crystal, symmetry, method, calculated band gap [eV]
Ca3InP, C2/m, HSE, 0.00